Simulation summary

Calculations on tetragonal GeS₂ (#122) with PBEsol yield a highest piezoelectric coupling k² for thickness-shear vibration of 0.6 %, a maximum e31,f of 0.16 C m⁻² and a maximum piezoelectric energy-harvesting FOM (e31,f)²/(ε_0ε_r) of 0.3 GPa.